First-principles data

Compound, Symmetry, System, Method, Remark, Result, observed
Ta2Cr3C2N3, No. 156, -, MACE-MPA-0 (machine-learned potential), -, elastic stiffness coefficient c44 78.22 GPa; Poisson's ratio (Hill) 0.312; polycrystalline longitudinal elastic wave velocity vl 6.231 km/s; transverse acoustic velocity vT in polycrystalline form 3.257 km/s; Debye temperature ΘD from the average sound velocity 511.3 K, -
Ag2HgO4, No. 88, -, MACE-MPA-0 (machine-learned potential), -, elastic stiffness coefficient c44 29.14 GPa; Poisson's ratio (Hill) 0.347; polycrystalline longitudinal elastic wave velocity vl 3.714 km/s; transverse acoustic velocity vT in polycrystalline form 1.795 km/s; Debye temperature ΘD from the average sound velocity 251.8 K, -
Ba2Al7Ge, No. 115, -, PET-OMat-S (machine-learned potential), -, elastic stiffness coefficient c44 32.47 GPa; Poisson's ratio (Hill) 0.281; polycrystalline longitudinal elastic wave velocity vl 4.789 km/s; transverse acoustic velocity vT in polycrystalline form 2.645 km/s; Debye temperature ΘD from the average sound velocity 304.9 K, -
Cd3HgS2Te2, P3m1, -, GGA-PBEsol, -, elastic stiffness coefficient c44 11.60 GPa; Poisson's ratio (Hill) 0.367; polycrystalline longitudinal elastic wave velocity vl 3.321 km/s; transverse acoustic velocity vT in polycrystalline form 1.523 km/s; Debye temperature ΘD from the average sound velocity 165.7 K, -
Ca3S2Te, No. 164, -, PET-OMat-S (machine-learned potential), -, elastic stiffness coefficient c44 37.77 GPa; Poisson's ratio (Hill) 0.233; polycrystalline longitudinal elastic wave velocity vl 5.284 km/s; transverse acoustic velocity vT in polycrystalline form 3.116 km/s; Debye temperature ΘD from the average sound velocity 345.9 K, -
body-centered cubic K, -, -, AM05, from a calculation that gave no moduli, elastic stiffness coefficient c44 2.6 GPa; elastic stiffness coefficient c66 2.6 GPa, "C44 1.88 GPa (cubic, single crystal, 295 K)"
V8Co, I4/mmm, -, PET-OMat-S (machine-learned potential), -, elastic stiffness coefficient c44 28.00 GPa; Poisson's ratio (Hill) 0.395; polycrystalline longitudinal elastic wave velocity vl 6.030 km/s; transverse acoustic velocity vT in polycrystalline form 2.515 km/s; Debye temperature ΘD from the average sound velocity 360.3 K, -
TiPtS2Se2, No. 164, -, rev-vdW-DF2, -, elastic stiffness coefficient c44 16.81 GPa; Poisson's ratio (Hill) 0.253, -
Mg3Zn3Se5Te, No. 156, -, SevenNet-l3i5 (machine-learned potential), -, elastic stiffness coefficient c44 15.47 GPa; Poisson's ratio (Hill) 0.332; polycrystalline longitudinal elastic wave velocity vl 4.130 km/s; transverse acoustic velocity vT in polycrystalline form 2.072 km/s; Debye temperature ΘD from the average sound velocity 232.2 K, -
Re2Co2Pd2GaAl, No. 115, -, PET-OMat-S (machine-learned potential), -, elastic stiffness coefficient c44 63.84 GPa; Poisson's ratio (Hill) 0.387; polycrystalline longitudinal elastic wave velocity vl 4.774 km/s; transverse acoustic velocity vT in polycrystalline form 2.050 km/s; Debye temperature ΘD from the average sound velocity 288.4 K, -
TiP, No. 225, lattice parameters set to ScP values, r²SCAN, -, elastic stiffness coefficient c44 54.40 GPa; Poisson's ratio (Hill) 0.153; polycrystalline longitudinal elastic wave velocity vl 6.062 km/s; transverse acoustic velocity vT in polycrystalline form 3.879 km/s; Debye temperature ΘD from the average sound velocity 476.6 K, -
Ca4TeSe3, R-3m, -, PET-OMat-S+D3(BJ) (machine-learned potential), -, elastic stiffness coefficient c44 41.14 GPa; Poisson's ratio (Hill) 0.227; polycrystalline longitudinal elastic wave velocity vl 4.747 km/s; transverse acoustic velocity vT in polycrystalline form 2.820 km/s; Debye temperature ΘD from the average sound velocity 310.8 K, -